r2SCAN+rVV10 predicts that amorphous arsenic-antimony-tellurium (37 at.% As, 22 at.% Sb and 41 at.% Te) (remark: a learned potential made the glass) has a density of 5.56 g/cm³.
r2SCAN gives Pd5B2 [No. 164] a density of 10.26 g/cm³, an energy above competing phases of 154 meV/atom, a cohesive energy of 4.80 eV/atom and a states at Fermi level of 0.63 per eV per atom. When Pd5B2 (C2/c) is measured, the density is 10.684 g/cm³ (X-ray).
r2SCAN+rVV10 predicts that Na2SbOF5 [No. 31] has a density of 3.71 g/cm³, an energy above competing phases of 58 meV/atom and a cohesive energy of 3.97 eV/atom.
r2SCAN+rVV10 gives a-Hf29.5La6.2Si3.1O34.2N26.9 (remark: a learned potential made the glass) a density of 8.640 g/cm³, a Young's modulus of 135.471 GPa, a mean coordination of the cations of 5.760, a mean bond length of 2.179 Å and a formation energy of -2.756 eV/atom.
r2SCAN+rVV10 gives IrGeAs [No. 14] a density of 11.13 g/cm³, an energy above competing phases of 2 meV/atom, a cohesive energy of 5.32 eV/atom and a states at Fermi level of 0.03 per eV per atom.
r2SCAN+rVV10 gives Lu3Ir [Pnma] a density of 12.34 g/cm³, an energy above competing phases of -7 meV/atom, a cohesive energy of 5.99 eV/atom and a states at Fermi level of 0.65 per eV per atom.
r2SCAN+U gives Ni3WO6 [No. 146] a density of 7.33 g/cm³.
HSE06 gives InSbS3Se [P1] a density of 3.731 g/cm³, a mean distance to the nearest neighbour of 2.390 Å, a lattice constant a of 6.015 Å, a lattice constant b of 6.125 Å, a lattice constant c of 6.516 Å and a mean distance from the Sb site to its 4 nearest neighbours of 2.379 Å.
r2SCAN predicts that molybdenum-silicon metallic glass (63 at.% Mo and 37 at.% Si) (remark: a learned potential made the glass) has a density of 7.97 g/cm³.
r2SCAN+rVV10 gives amorphous Si79Ca21 oxide (remark: a learned potential made the glass) a density of 2.431 g/cm³, a Young's modulus of 64.863 GPa, a mean coordination of the cations of 4.357, a mean bond length of 1.828 Å and a formation energy of -3.049 eV/atom.
r2SCAN predicts that Ca3Pd4Ge4 [No. 71] has a density of 6.65 g/cm³, an energy above competing phases of 59 meV/atom, a cohesive energy of 4.21 eV/atom and a states at Fermi level of 0.45 per eV per atom.
r2SCAN predicts that B2 NiAl has a density of 6.06 g/cm³, an energy above competing phases of -57 meV/atom, a cohesive energy of 4.80 eV/atom and a states at Fermi level of 0.395 per eV per atom. In experiments on it, the density is 5.9 g/cm³ (B2).